SnHg2Se4 [I-4, no. 82]
functional: HSE06
computed min. direct gap: 1.01 eV
computed energy gap including spin-orbit interaction: 0.87 eV

PbPuO4 [Pbcm]
functional: r2SCAN+U
per-atom electron population of the occupied Pu(5f) states: 4.7
normalized first moment of the occupied Pu 5f projected density of states about the VBM: -2.11 eV
per-atom electron population of the occupied O(2p) states: 4.5
normalized first moment of the occupied O 2p projected density of states about the VBM: -2.84 eV

Ni2Co [P-3m1, no. 164]
functional: r2SCAN
incompressibility: 220 GPa

MgInAl [C2/m]
functional: r2SCAN
imaginary part of the interband dielectric function at 3 eV: 4.6
imaginary part of the interband dielectric function at 5 eV: 1.6

HgLiBr3 [Cmc21, no. 36]
functional: r2SCAN+rVV10
computed lowest direct bandgap including spin-orbit interaction: 2.14 eV

Sn5Ni6Ca3 [Immm, no. 71]
functional: r2SCAN
Fermi-level DOS projected onto Ca 3d orbitals (per eV per Ca atom): 0.29
Fermi-level DOS projected onto Ni 3d orbitals (per eV per Ni atom): 0.72
Fermi-level DOS projected onto Sn 5s orbitals (per eV per Sn atom): 0.054
Fermi-level DOS projected onto Sn 5p orbitals (per eV per Sn atom): 0.45

Rh3HfMg2 [P-3m1, no. 164]
functional: r2SCAN
shear modulus: 75.4 GPa
modulus of elasticity: 195 GPa
Poisson ratio: 0.29
density: 9.58 g/cm³
bulk modulus of elasticity: 155 GPa
elastic anisotropy (universal index): 0.01

Tc3La2O9 [C2/c, no. 15]
functional: HSE06
heat of formation: -2.32 eV/atom

NiPtAl4 [Cmmm, no. 65]
functional: PBEsol
Debye temperature Θ_D from the average sound velocity: 260.0 K

Al–B–Si–O glass (22.4 at.% Al, 8.9 at.% B, 7.3 at.% Si and 61.5 at.% O)
functional: r2SCAN+rVV10
remark: a learned potential made the glass; this method failed its lab check; its conductivities tend to be low
AF thermal conductivity at 600 K: 1.26 W/(m K)

Sn2Ca6Ge [P-62m, no. 189]
functional: r2SCAN
average second-order on-site IFC of Ca atoms: 55 N/m
average second-order on-site IFC of Sn atoms: 65 N/m
average second-order on-site IFC of Ge atoms: 63 N/m

ordered Hg0.8Mg0.2S [R-3m, no. 166]
functional: r2SCAN
remark: without LO-TO splitting
maximum zone-center phonon frequency (no LO-TO splitting): 265 cm-1